Calculated properties

r²SCAN gives BaAgS2O8 [#2] a theoretical band gap of 0.8 eV.
PBEsol+DMFT predicts that CrMnNi6 [P4/mmm] has a theoretical band gap of 0.0 eV.
HSE gives Cs3BeCl5 [I4/mcm] a theoretical band gap of 6.7 eV.
HSE gives Ca2OsIO6 [C2/m] a theoretical band gap of 1.1 eV.
r²SCAN predicts that GaSc4Se2S [#10] has a theoretical band gap of 0.0 eV.
LDA gives CuBa2TeO6 [#12] a theoretical band gap of 0.3 eV.
r²SCAN+rVV10 gives RuRh2Pt [I-4m2] (+1.5% uniaxial strain along [001], other dimensions held) a theoretical band gap of 0.0 eV.
HSE predicts that GaICl6 [#4] has a theoretical band gap of 3.4 eV.
MS-B86bl predicts that Cs2Y2MgCdSe6 [Amm2] has a theoretical band gap of 2.8 eV.
HSE predicts that Ca3Na2Si3O10 [#15] has a theoretical band gap of 6.2 eV.
HSE gives rock-salt CdS [Fm-3m] a theoretical band gap of 1.2 eV. In the lab, CdS (wurtzite, P63mc) shows a band gap of 2.53 eV (300 K).
r²SCAN gives RhTa5 [#123] (-1% (001) biaxial strain) a theoretical band gap of 0.0 eV.